1. Ir₃Li in P4/mmm: PBEsol unit cell volume 54.01 Å³, number of formula units Z 1
2. Al₆NiPtTi₄ in Imm2: HISS cell volume 357.3 Å³, number of formula units Z 2
3. Ga₂Ni₃Sb₄ in P3̄m1: r2SCAN+rVV10 cell volume V (72 atoms) 1421 Å³, volume per atom 19.73 Å³
4. Cu₂S₄Sn in P3̄m1: r²SCAN unit-cell volume 135.5 Å³, number of atoms in the cell 7
5. IMnNaO₆ in P312: r²SCAN unit cell volume 111.7 Å³, number of atoms in the cell 9, volume per atom 12.41 Å³
6. PtTe₄Ti in P3̄m1: r2SCAN+D3(BJ)-ATM cell volume V 160.7 Å³, number of atoms in the cell 6, volume per atom 26.78 Å³
7. rock-salt indium(III) arsenide: SCAN cell volume V 181.6 Å³, number of atoms in the cell 8, volume per atom 22.70 Å³
8. Ba₄Mo₂O₇S in C2/m: PET-MAD-S 1.6 (machine-learned potential) unit cell volume 470.1 Å³, number of formula units Z 2
9. MnRu₂Ta in P4/mmm: HSE06 volume of the unit cell (Z = 1) 58.96 Å³
10. delafossite CrO₂Pd: MACE-MPA-0 (machine-learned potential) (remark: not the ground state) unit cell volume (hexagonal axes, Z = 3) 144.3 Å³
11. Br₄KNaTl₂ in Cmmm: LDA volume of the unit cell 508.0 Å³, number of formula units Z 2
12. Ti3Nb2 in I4/mmm: r2SCAN+D3(BJ) unit cell volume (10 atoms) 170.2 Å³, volume per atom 17.02 Å³
13. SSnY₂ in R3m: r²SCAN cell volume (hexagonal axes, 12 atoms) 298.6 Å³, volume per atom 24.88 Å³
14. Cs₂GaHgI₃ in Immm: r2SCAN+rVV10 unit cell volume (Z = 2) 613.3 Å³
15. Ga₂InS₆Sc in Imm2: r2SCANh volume of the conventional unit cell 856.5 Å³, number of atoms in the cell 40
16. Rb2PuCl5 in Pnma: r2SCAN+U unit cell volume (32 atoms) 966.1 Å³, volume per atom 30.19 Å³
17. BKNa₂P₂ in I4/mmm: r2SCANh unit cell volume 307.5 Å³, number of formula units Z 2
18. LaNiSb in P63/mmc: r²SCAN unit cell volume 143.0 Å³, number of atoms in the cell 6
19. BaEr₂O₅Zn in Pnma: PBE+D3 unit cell volume (36 atoms) 487.1 Å³
20. Ba₂P₇Te in C2/m: r2SCAN+rVV10 unit-cell volume 1084 Å³, number of atoms in the cell 40, volume per atom 27.10 Å³
21. AlIrMgRh in F4̄3m: SCAN unit cell volume 215.9 Å³, number of atoms in the cell 16
22. fluorite-type magnesium difluoride in Fm3̄m: LDA cell volume 113.9 Å³, number of formula units Z 4
23. cubic lead hafnium oxide: r²SCAN conventional cell volume 70.56 Å³, number of atoms in the cell 5, volume per atom 14.11 Å³
24. InMg₂Sn₂ in Cmmm: r²SCAN unit cell volume (10 atoms) 256.6 Å³
25. O₄SnZr in Cmmm: MACE-MPA-0 (machine-learned potential) cell volume V 156.5 Å³, number of formula units Z 2, volume per atom 13.05 Å³
26. Ca₈H₈SeTe₃ in C2/m: PBEsol volume of the conventional unit cell 710.9 Å³, number of formula units Z 2
27. Au₃Cu₃Hf₃Ti₂Zr in Cmm2: r²SCAN cell volume V 414.7 Å³, number of atoms in the cell 24
28. Sn₃Te₄ in R3̄m: r2SCAN+rVV10 unit-cell volume (hexagonal axes, Z = 3) 673.5 Å³
29. clinopyroxene CaFeGe₂O₆: MACE-MPA-0 (machine-learned potential) volume of the unit cell (Z = 4) 508.1 Å³
30. normal spinel magnesium orthostannate: r2SCAN+U cell volume 630.0 Å³, number of atoms in the cell 56
31. ClEuF in P4/nmm: PBEsol cell volume (6 atoms) 111.0 Å³, volume per atom 18.50 Å³
32. Ge₂HfO₈Zr in P2: PBE volume of the conventional unit cell 151.3 Å³, number of formula units Z 1, volume per atom 12.61 Å³